{"compound": "triclinic Zr3Am4O12", "space_group": "P-1", "method": "r2SCAN", "electron effective mass [electron masses]": 9.20}